Q: What does DFT-r2SCAN give for Cu3CoCr8Se16 (space group P-4m2)?
A: The magnetisation is 0.40 T and the spin polarisation at Fermi level is 53 %.